DFT results

Q: What does r2SCAN+rVV10 give for Sb-121 Moessbauer spectrometry of GaLa4SbO (Cmcm)?
A: The Sb Mössbauer isomer shift with respect to InSb is 1.43 mm/s, the Mössbauer quadrupole coupling of antimony is -2.52 mm/s, the zz component of the Sb electric-field-gradient tensor in its principal axis system is 5.76 ×10²¹ V/m² and the quadrupole asymmetry parameter for antimony is 0.13.

Task: estimate the r2SCAN+U result for MnMg2O4 (Cmmm).
Answer: zz component of the Mg electric-field-gradient tensor in its principal axis system -0.76 ×10²¹ V/m², quadrupole asymmetry parameter for magnesium 0.92, Mg NQCC (absolute value) 3.63 MHz, max. NQR freq. (Mg) 0.974 MHz, zz component of the Mn electric-field-gradient tensor in its principal axis system 2.54 ×10²¹ V/m² and quadrupole asymmetry parameter for manganese 1

Task: estimate the DFT (r2SCAN) result for Co as a dilute alloying solute in rock-salt VN (remark: it replaces V; with a chemical potential of -1.42 eV for the replaced atom).
Answer: dissolution energy from the elemental solute 1.51 eV

Q: What does DFT (r2SCAN) give for Cd2Na3AsO6 (C2/m)?
A: The enthalpy of formation is -1.6 eV atom⁻¹.

Q: What does DFT (r2SCAN) give for InSc3N4 (I4/mmm)?
A: The a is 4.547 angstrom, the lattice parameter c is 9.123 angstrom, the calculated density is 5.382 g/cm3, the mean nearest-neighbour (NN) spacing is 2.248 angstrom and the shortest interatomic distance d_min is 2.203 angstrom.

Task: estimate the DFT (r2SCAN) result for Ag3Cu2Pd2 (Cmmm).
Answer: 4d-projected local density of states at the Fermi level per eV per palladium atom 0.25, 3d-projected local density of states at the Fermi level per eV per copper atom 0.14 and 4d-projected local density of states at the Fermi level per eV per silver atom 0.046

Task: estimate the DFT (r2SCAN) result for Hf2N2S (P-3m1).
Answer: band center of the strongest IR absorption 524 cm^-1, highest infrared intensity among the vibrational modes 4352 km/mol, sum of infrared (IR) band intensities 7058 km/mol and highest polar LO phonon frequency 696 cm^-1

Task: estimate the hybrid DFT (HSE06) result for CaZnTaN3 (Cc).
Answer: theoretical electronic band gap 3.9 eV